DFT results

According to r2SCAN meta-GGA, Ni3Zn22 in C2/m has a theoretical VBM–CBM gap of 0.00 eV.